First-principles data

| formula | symmetry | case | functional | result | measured |
|---|---|---|---|---|---|
| SrGa3Ge | I4mm | - | r²SCAN | ρ 5.71 g/cc; energy relative to competing phases 44 meV atom⁻¹; atomisation energy per atom 3.25 eV atom⁻¹; electronic density of states at the Fermi level N(E_F) 0.23 per eV per atom | - |
| Li6Co7Al16 | Fm-3m | - | r²SCAN | ρ 3.65 g/cc; energy relative to competing phases 25 meV atom⁻¹; atomisation energy per atom 3.79 eV atom⁻¹; electronic density of states at the Fermi level N(E_F) 0.40 per eV per atom | - |
| hexagonal ScNbBe2Si2 | P-6m2 | non-spin-polarized | r²SCAN | ρ 4.25 g/cc; atomisation energy per atom 5.12 eV atom⁻¹; electronic density of states at the Fermi level N(E_F) 0.14 per eV per atom | - |
| tetragonal Y2MgGe2 | P4/mbm | - | r²SCAN | ρ 5.16 g/cc; energy relative to competing phases -26 meV atom⁻¹; atomisation energy per atom 4.42 eV atom⁻¹; electronic density of states at the Fermi level N(E_F) 0.25 per eV per atom | - |
| ZnCoCr4S8 | F-43m | - | r²SCAN | ρ 3.97 g/cc; atomisation energy per atom 4.13 eV atom⁻¹ | - |
| 1T-PdSe2 | P-3m1 | - | rev-vdW-DF2 | ρ 7.35 g/cc; electronic density of states at the Fermi level N(E_F) 0.453 per eV per atom | PdSe2 (distorted pyrite-type orthorhombic, Pbca): density 6.77 g/cm³ |
| monoclinic Na2HfSe3 | C2/m | - | r2SCAN+D3 | ρ 5.53 g/cc; energy relative to competing phases -136 meV atom⁻¹ | - |
| rhombohedral RbCrO2 | R-3m | - | GGA-PBE | ρ 5.31 g/cc; energy relative to competing phases 153 meV atom⁻¹; atomisation energy per atom 4.42 eV atom⁻¹ | - |
| monoclinic MgH2SO4F2 | P21/m | - | r2SCAN+rVV10 | ρ 2.35 g/cc; energy relative to competing phases 43 meV atom⁻¹; atomisation energy per atom 4.26 eV atom⁻¹ | - |
| orthorhombic AlPO4 | C2221 | - | r2SCAN+rVV10 | ρ 2.46 g/cc; energy relative to competing phases 16 meV atom⁻¹; atomisation energy per atom 5.99 eV atom⁻¹ | density 2.28 g/cm³ (orthorhombic (pseudotetragonal), calculated from X-ray cell) |
| cubic Fe3GeH | Pm-3m | - | GGA-PBE | ρ 8.14 g/cc; energy relative to competing phases 40 meV atom⁻¹; atomisation energy per atom 4.18 eV atom⁻¹; electronic density of states at the Fermi level N(E_F) 1.08 per eV per atom | - |
| tetragonal Cs2LuInCl6 | I4/m | - | r2SCAN+rVV10 | ρ 3.81 g/cc; atomisation energy per atom 3.91 eV atom⁻¹ | - |
| orthorhombic Cs2O | Pbcn | - | r2SCAN+rVV10 | ρ 5.12 g/cc; energy relative to competing phases 52 meV atom⁻¹; atomisation energy per atom 2.61 eV atom⁻¹ | Cs2O (R-3m): cohesive energy 179.6 kcal/mol; Cs2O (hexagonal, R-3m): density 4.65 g/cm³ (298 K) |
| BiCrO3 | C2 | - | r2SCAN+U | ρ 6.92 g/cc; energy relative to competing phases 255 meV atom⁻¹ | BiCrO3 (perovskite, C2/c): density 8.715 g/cm³ (from unit-cell volume) |
| trigonal TiVAs2 | P-3m1 | non-spin-polarized | r²SCAN | ρ 6.22 g/cc; atomisation energy per atom 4.52 eV atom⁻¹; electronic density of states at the Fermi level N(E_F) 0.823 per eV per atom | - |
| hexagonal Hf5Si3C | P63/mcm | - | r²SCAN | ρ 11.08 g/cc; energy relative to competing phases 25 meV atom⁻¹; atomisation energy per atom 6.86 eV atom⁻¹; electronic density of states at the Fermi level N(E_F) 0.48 per eV per atom | - |